DFT results

Formula, Symmetry, Theory, Result
V12FeAl3, Pmmm, r²SCAN, energy above hull (E_hull) 75 meV per atom; atomisation energy per atom 4.62 eV per atom; DOS at the Fermi level 1.06 per eV per atom; bare linear specific-heat coefficient γb 39.8 mJ/(mol K²); density 5.81 g cm⁻³
neodymium iron silicide (NdFe2Si2), I4/mmm, r²SCAN, energy above hull (E_hull) 0.0 meV per atom; DOS at the Fermi level 0.28 per eV per atom; bare linear specific-heat coefficient γb 3.30 mJ/(mol K²); density 6.29 g cm⁻³; M_tot (excl. 4f) 5.09 μB per formula unit
titanium tantalum phosphide (Ti2TaP2), P4/mbm, r²SCAN, energy above hull (E_hull) 72 meV per atom; atomisation energy per atom 5.90 eV per atom; DOS at the Fermi level 0.56 per eV per atom; bare linear specific-heat coefficient γb 6.60 mJ/(mol K²); density 7.69 g cm⁻³; formation energy E_f calculated with spin–orbit coupling (SOC) -1.079 eV per atom
platinum copper oxide (PtCuO4), I4_1md, PBEsol+DMFT, linear specific heat coefficient γ 11.676 mJ/(mol K²)
Pt-Pd compound Pt3Pd, Pm-3m, PBEsol+DMFT, linear specific heat coefficient γ 17.652 mJ/(mol K²)
Cu-Ag compound Cu7Ag, C2/m, r²SCAN, energy above hull (E_hull) 58 meV per atom; atomisation energy per atom 3.71 eV per atom; DOS at the Fermi level 0.28 per eV per atom; bare linear specific-heat coefficient γb 5.36 mJ/(mol K²); density 9.39 g cm⁻³
Gd5Ge3C, P63/mcm, r²SCAN, energy above hull (E_hull) 39 meV per atom; atomisation energy per atom 5.14 eV per atom; DOS at the Fermi level 0.63 per eV per atom; bare linear specific-heat coefficient γb 13.32 mJ/(mol K²); density 8.06 g cm⁻³
Ca2VO3(AsO4), Cm, r²SCAN, "CV,m at 50 K 35 J/(mol K); CV,m at 100 K 92 J/(mol K); CV,m at 200 K 166 J/(mol K); CV,m at 298 K 204 J/(mol K); CV,m at 600 K 249 J/(mol K); CV,m at 1000 K 264 J/(mol K)"